When NaBi(CO3)2 (C2/c, monoclinic) is calculated with HSE06, the calculated E_gap is 5.45 eV.